compound, space group, functional, remark, result
Fe2N, P-1, r2SCAN, -, unit cell volume (Z = 4) 122.6 Å³; volume per atom 10.22 Å³
Ca2RuO4, Cmce, PBEsol, doubtful, unit cell volume 341.4 Å³; number of atoms in the cell 28
Fe6ZnInN2, R-3m, r2SCAN, -, unit cell volume (hexagonal axes) 348.6 Å³; number of formula units Z 3; volume per atom 11.62 Å³
AlGaV2O8, C2/m, HSE06, -, unit cell volume 267.6 Å³; number of formula units Z 2